DFT results

- FeNi4Ir (space group Cmmm): r2SCAN elastic stiffness constant C$_{44}$ 148 GPa, elastic stiffness constant C$_{55}$ 161 GPa, elastic stiffness constant C$_{66}$ 145 GPa
- C$_{8}$H$_{7}$BrO$_{2}$ (space group P$\bar{1}$, #2): HSE06+D3(BJ) average electron effective mass 6.86 mₑ
- CoMnAs$_{2}$ (space group Pmc2$_{1}$, #26): r2SCAN elastic stiffness constant C$_{44}$ 91.4 GPa, elastic stiffness constant C$_{55}$ 84.8 GPa, elastic stiffness constant C$_{66}$ 52.6 GPa
- Ti$_{3}$Ge (space group Cmcm, #63): r2SCAN resistivity ρ at 300 K 54.6 μΩ·cm
- CoSn3 (space group I41/acd): r2SCAN cobalt 3d density of states at the Fermi energy per eV per cobalt atom 0.55, tin 5s density of states at the Fermi energy per eV per tin atom 0.047, tin 5p density of states at the Fermi energy per eV per tin atom 0.16
- beta-cristobalite silicon(IV) oxide (space group I$\bar{4}$2d, #122): sX-LDA computed bandgap 7.39 eV; vs experiment: SiO2 (quartz, P3121): band gap = 9.3 eV (single crystal, 298 K, indirect)
- TiNaCsO$_{3}$ (space group Cmcm, #63), holes: HSE06 + spin-orbit coupling Seebeck coefficient at 900 K and a carrier concentration of 1e+18 cm⁻³ 821 uV/K, Seebeck coefficient at 900 K and a carrier concentration of 1e+19 cm⁻³ 623 uV/K, Seebeck coefficient at 900 K and a carrier concentration of 1e+20 cm⁻³ 424 uV/K, Seebeck coefficient at 900 K and a carrier concentration of 1e+21 cm⁻³ 230 uV/K
- GaZnAgS$_{3}$(31$\bar{1}$) (space group Cm, #8): r2SCAN surface formation energy 0.55 J/m^2
- TaGa$_{4}$Zn$_{8}$Sb$_{3}$N$_{16}$ (space group P1, #1): HSEsol ΔE$_{f}$ -0.29 eV per atom
- Nb3Ga2 (space group P4/mbm): r2SCAN electron–phonon coupling constant times mean square phonon energy (r2SCAN, including any spin–orbit correction) 105 meV², ω$_{log}$ (r2SCAN, with any SOC correction) 19.0 meV
- BaIn2Te2S2 (space group Cccm), (001) surface, ending in half a plane of Ba over Te, from the bulk band edges: r2SCAN+rVV10 E$_{vac}$ − E$_{VBM}$ 4.53 eV
- Ag$_{3}$Pd$_{2}$Y$_{2}$ (space group C2/m, #12): r2SCAN bare plasma frequency ω$_{pl}$ 4.17 eV, r.m.s. Fermi speed 5.61 ×10⁵ m/s, product of resistivity and mean free path 17.3 ×10⁻¹⁶ Ω m², min. plasma freq. 3.30 eV, largest principal plasma frequency 4.70 eV, electrical resistivity times electron mean free path (ρ·λ) for transport along the best axis 14.2 ×10⁻¹⁶ Ω m²
- In$_{2}$BaSiSe$_{2}$S$_{4}$ (space group P1, #1): HSE06+D3 net magnetic moment μ 0.00 Bohr magnetons per atom
- xenotime holmium(III) phosphate(110), top layer 2 O, then HoP, from the bulk band edges: HSE06 (remark: 4f levels left out) surface electron affinity χ 1.03 eV
- Y2Co2Ge2C (space group C2/m): r2SCAN mean Bader atomic volume of yttrium 14.9 Å³, mean Bader atomic volume of cobalt 13.5 Å³, mean Bader atomic volume of germanium 21.2 Å³, mean Bader atomic volume of carbon 13.1 Å³
- Sn$_{2}$RhCa (space group Cmcm, #63): r2SCAN mass per unit volume 7.11 g/cm^3, formation energy with respect to competing phases -31 meV per atom, energy of cohesion 4.21 eV per atom, D(E$_{F}$) 0.35 per eV per atom
- ZrGa$_{5}$La$_{3}$O$_{14}$ (space group P321, #150): r2SCAN + spin-orbit coupling valence-band spin splitting 20 meV, valence-band spin-splitting coefficient α 0.20 eV Å, spin-splitting energy ΔE (CB) 0.00 meV
- PbK$_{2}$P$_{2}$O$_{7}$ (space group P$\bar{1}$, #2): r2SCAN atomic volume 15.0 Å3/atom
- La$_{6}$GeTe$_{5}$ (space group C2/m, #12): r2SCAN+rVV10 electronic DOS at the Fermi energy 0.52 per eV per atom
- IrAcSbO (space group P4/nmm, #129): r2SCAN bare plasma frequency ω$_{pl}$ 3.02 eV, r.m.s. Fermi speed 4.86 ×10⁵ m/s, product of resistivity and mean free path 26.8 ×10⁻¹⁶ Ω m², min. plasma freq. 0.83 eV, largest principal plasma frequency 3.65 eV, electrical resistivity times electron mean free path (ρ·λ) for transport along the best axis 18.4 ×10⁻¹⁶ Ω m²
- Cu$_{3}$Pd$_{12}$Rh (space group P4/mmm, #123): r2SCAN mean Bader atomic volume of rhodium 14.7 Å³, mean Bader atomic volume of palladium 15.0 Å³, mean Bader atomic volume of copper 11.2 Å³
- I-42d MgSiAs2(100) on I-42d MgGeAs2(100), fit 3: r2SCAN+rVV10 with HSE06 band edges (remark: not checked against measurements) valence band offset E$_{v}$(MgSiAs$_{2}$) − E$_{v}$(MgGeAs$_{2}$) -0.22 eV, conduction band offset E$_{c}$(MgSiAs$_{2}$) − E$_{c}$(MgGeAs$_{2}$) 0.02 eV
- (11-20)-oriented BaPdSbO6 surface (space group P312), t_film = 7.9 Å: BLYP electron work function 6.37 eV
- Sc2MgN (space group Cmcm): r2SCAN atomic volume 17.4 Å3/atom